Within PBEsol, Ti3Cu2 (#139) (remark: without LO-TO splitting) is found to have an ω_max(Γ) of 298 cm⁻¹.
Within rev-vdW-DF2, AlBN2 (#6) (+3.6% biaxial strain in the (100) plane) (remark: without LO-TO splitting) is found to have an ω_max(Γ) of 1402 cm⁻¹.
ZnIrSbO6 (#102) was studied in r²SCAN (remark: without LO-TO splitting), where its ω_max(Γ) equals 774 cm⁻¹.
Sc2AsSe (#166) was studied in PBEsol (remark: without LO-TO splitting), where its ω_max(Γ) equals 263 cm⁻¹.